DFT results

compound	space group	functional	result
tetragonal Sc4TiN4	I4/m	GGA-PBEsol	unit cell volume 216.5 Å³; number of atoms in the cell 18
BaPdCuSb2	P4/nmm	r²SCAN	volume of the unit cell (10 atoms) 241.6 Å³; volume per atom 24.16 Å³
hexagonal Cu3Ga	P63/mmc	r²SCAN	volume of the conventional unit cell (8 atoms) 96.88 Å³; volume per atom 12.11 Å³
monoclinic C6N6Se3	P21/m	rVV10	cell volume V (Z = 2) 482.4 Å³